formula; symmetry; case; method; result; observed
CaH2O2; P-3m1; sheet, 3 layers; PBEsol+D3(BJ); cleaving energy 0.70 J m⁻²; -
InBr; Cmcm; -; HSE06+D3; E_f -0.68 eV atom⁻¹; formation enthalpy -41.9 kcal/mol (298 K)